DFT results

GGA-PBE predicts that Cs2CrBr4 (Cmce) has a conventional cell volume (Z = 4) of 1074 Å³. GGA-PBE predicts that AuCu9In2 (P3m1) has a conventional cell volume of 177.8 Å³ and a number of formula units Z of 1. GGA-PBEsol gives Cu3Au-type ScPt3 a conventional cell volume of 61.71 Å³ and a number of formula units Z of 1. MACE-MPA-0 (machine-learned potential) predicts that AuInTe4 (P-1) has a conventional cell volume (6 atoms) of 183.9 Å³ and a volume per atom of 30.65 Å³. r²SCAN gives Y2AsTe (R3m) a conventional cell volume (hexagonal axes) of 325.9 Å³ and a number of formula units Z of 3. PBE+D3 predicts that Na2O2 (P-62m) has a conventional cell volume (12 atoms) of 146.5 Å³. PBEsol+D3 gives Al2TeSe (P3m1) a conventional cell volume of 215.0 Å³ and a number of formula units Z of 2. MS2 gives CuSiO3·H2O (R-3) a conventional cell volume (hexagonal axes) of 1436 Å³ and a number of formula units Z of 18. GGA-PBEsol predicts that Zr4IrRhCo2 (Amm2) has a conventional cell volume (Z = 2) of 270.1 Å³. r²SCAN gives CrFe3 (Cmmm) a conventional cell volume (8 atoms) of 92.08 Å³. r²SCAN predicts that Sc6Ge2BiSe3 (C2/m) has a conventional cell volume of 525.6 Å³ and a number of atoms in the cell of 24. PET-OMAD-S+D3(BJ) (machine-learned potential) predicts that Al3PSb2 (Imm2) has a conventional cell volume of 300.6 Å³ and a number of formula units Z of 2. r²SCAN+U predicts that AgMnPO4 (P-1) has a conventional cell volume (Z = 4) of 344.7 Å³ and a volume per atom of 12.31 Å³. PET-OMat-S (machine-learned potential) predicts that Mn2PtPdNi2 (P4/mmm) has a conventional cell volume (Z = 1) of 80.77 Å³. r²SCAN gives GdBiTe3 (R3m) a conventional cell volume (hexagonal axes, Z = 3) of 542.6 Å³. MACE-MPA-0 (machine-learned potential) gives Zn3S2Se (Imm2) a conventional cell volume (Z = 2) of 256.0 Å³ and a volume per atom of 21.33 Å³. PBE+U gives CsGdW2O8 (C2/c) a conventional cell volume (Z = 4) of 702.7 Å³. GGA-PBEsol predicts that LiSc2Pt (Fm-3m) has a conventional cell volume of 278.3 Å³ and a number of formula units Z of 4. r²SCAN gives CsHS2O6F2 (C2/c) a conventional cell volume (48 atoms) of 765.6 Å³. HSE gives Cs2Na2HfS4 (C222) a conventional cell volume (18 atoms) of 629.7 Å³ and a volume per atom of 34.98 Å³. GGA-PBEsol predicts that Sc3Fe2AlO9 (Cmmm) has a conventional cell volume of 288.9 Å³, a number of formula units Z of 2 and a volume per atom of 9.629 Å³. GGA-PBEsol gives ScInN2 (R-3m) a conventional cell volume (hexagonal axes) of 142.3 Å³ and a number of formula units Z of 3. GGA-PBEsol gives TiTaC2 (P2/m) a conventional cell volume (Z = 3) of 125.4 Å³. MACE-MPA-0 (machine-learned potential) gives ZnSeO4 (zinc selenate) (Pnma) a conventional cell volume of 322.1 Å³, a number of atoms in the cell of 24 and a volume per atom of 13.42 Å³.